| Crystal | Space group | Method | Result |
|---|---|---|---|
| Cu3RhAl4 | Cmmm | PBEsol | volume of the conventional unit cell (Z = 2) 206.9 Å³; volume per atom 12.93 Å³ |
| Pd5PtZn6 | Immm | r2SCAN | volume of the conventional unit cell 335.0 Å³; number of atoms in the cell 24; volume per atom 13.96 Å³ |